DFT results

According to HISS+SOC, TiAu4 (I4/m, tetragonal) has a unit cell volume (10 atoms) of 166.5 Å³.